Computed values

Calculations on AgAu6GaSr2 [C2/m] with DFT-r2SCAN yield a Ga 4p orbital occupancy per atom of 2.7 and an occupied Ga 4p band centre relative to E_F of -3.46 eV.
Calculations on Zr8Co3Au [C222] with DFT-r2SCAN yield a Fermi-level DOS including spin-orbit effects of 1.14 per eV per atom.
Calculations on Al3As4In2P [I-4m2] ([001]–[100] shear strain: +2.4%) with DFT-PBEsol yield an energy relative to the unstrained structure of 1.934 meV atom⁻¹ and a tangential stress of 1.065 GPa.
With DFT-r2SCAN, we obtain for LaPtZr [P4/nmm] an elastic tensor component C11 of 136 GPa, an elastic tensor component C12 of 60.8 GPa, an elastic tensor component C13 of 71.5 GPa, an elastic tensor component C33 of 144 GPa, an elastic tensor component C44 of 15.1 GPa and an elastic tensor component C66 of 37.2 GPa.
With r2SCAN+rVV10, we obtain for In2TeSe2 [C2/m] (at 300 K) a κ_L ∥ a (within one 100 nm grain) of 0.27 W m-1 K-1, a κ_L along b in a single 100 nm grain of 2.2 W m-1 K-1 and a lattice thermal conductivity along the c axis within a single 100 nm grain of 0.71 W m-1 K-1.
With DFT-r2SCAN, we obtain for AgGaSiS4 [I-4] a largest thickness-shear coupling k² of 2.7 %, a largest thin-film piezoelectric coefficient e_31,f of 0.29 C/m² and a (e_31,f²/ε)_max of 1.1 GPa.
Calculations on hexagonal diamond Si with DFT-r2SCAN yield a lowest ω_opt(Γ) (< 0 if imaginary) of 109.0 cm^-1.
With DFT-r2SCAN, we obtain for O7SrTl2V2 [R32] a bandgap (r2SCAN, SOC not included) of 2.68 eV.
With r2SCAN + SOC, we obtain for Cl5CuKV [C2/c] an orbital magnetic moment of copper with spins along the b axis of 0.022 μ_B and an orbital magnetic moment of vanadium with spins along the b axis of -0.034 μ_B.
With PET-OMAD-S (machine-learned potential), we obtain for Zn2InGa3O8 [R-3m] a stiffness matrix element C44 of 58.19 GPa, a Hill-averaged Poisson ratio of 0.320, a longitudinal sound speed in the polycrystalline material of 6.435 km/s, a shear sound speed (polycrystalline) of 3.313 km/s and a θ_D^el of 497.3 K.
With DFT-r2SCAN, we obtain for FeNiTe3 [P-6c2] a mean atoms-in-molecules (AIM) basin volume for Ni of 12.0 Å³, a mean atoms-in-molecules (AIM) basin volume for Fe of 12.4 Å³ and a mean atoms-in-molecules (AIM) basin volume for Te of 28.7 Å³.
With DFT-HSE06, we obtain for Ba4In6O13(010) surface [Iba2] (top layer InO, then O, from the bulk band edges) a CBM depth below vacuum of 4.28 eV.
With DFT-r2SCAN, we obtain for Ge4HfRh6 [P-6m2] a bulk modulus B_0 of 210 GPa.
Calculations on a 2D sheet of Cu2S4V [P-42m] (2-layer-thick film) with r2SCAN+D3(BJ) yield a cleavage energy E_cl of 0.39 J/m².
Calculations on Ga2Mo3Nb2Ti [C2] (spin-orbit: if heavy) with DFT-r2SCAN yield an α²F-weighted log-average phonon energy from r2SCAN, including any correction for SOC of 16.6 meV, a clean-limit London penetration depth (r2SCAN, with any spin-orbit correction) of 97 nm, an intrinsic coherence length ξ_0 (r²SCAN, SOC-corrected where applicable) of 7 nm, a r2SCAN Fermi-surface spread of the superconducting gap Δ_k, including any spin-orbit correction of 43 %, a λ_ep⟨(ħω)²⟩ in r²SCAN, including any correction for spin–orbit coupling of 444 meV² and a depairing current density J_d of the defect-free crystal of 149 MA/cm².
Calculations on the orthorhombic MoO3(100)/orthorhombic Al2TiO5(010) interface with r2SCAN+rVV10 yield a work of separation W_sep of 0.253 J/m², a shortest interatomic distance across the interface of 2.65 Å and a potential step due to the interface dipole of 0.0138 eV.
With SG4, we obtain for AuLi [P213] an electronic density of states near the Fermi level (within about 0.2 eV) of 0.239 states/eV per atom.
Calculations on PdAg4 [C2/m] with DFT-r2SCAN yield an imaginary dielectric function ε_2 (interband only) at 3 eV of 6.0 and an imaginary dielectric function ε_2 (interband only) at 5 eV of 3.6.
With DFT-r2SCAN, we obtain for Mg6CoVO8 [P4/mmm] an avg. spin mag. moment per Co (own + induced) of 2.79 μ_B and an avg. spin mag. moment per V (own + induced) of 2.82 μ_B.
Calculations on CuF5PdTl [Imma] with DFT-r2SCAN yield a net magnetic moment μ of 0.00 Bohr magnetons per atom.
Calculations on pyrite-type P2Pt [Pa-3] with DFT-HSE06 yield an E_form of -0.85 eV per atom.
With HSE06, corrected for spin-orbit coupling, we obtain for FO5PbSeV [Pbca] a calculated minimum vertical gap between the valence and conduction bands of 4.23 eV.
Calculations on B3Ru2 [P63/mmc] with DFT-r2SCAN yield a sum of the 0 K compliance matrix elements S11 and S12 of 1.63 1/TPa, an elastic compliance S13 at 0 K of -0.32 1/TPa and an elastic compliance S33 at 0 K of 1.36 1/TPa.
Calculations on a Cu-on-As antisite defect in AsCuO4 [C2/m] with DFT-HSE06 (remark: further charges may be stable) yield a (0/−1) acceptor level above the valence band of 0.69 eV and a (0/−1) acceptor level below the conduction band of 1.46 eV.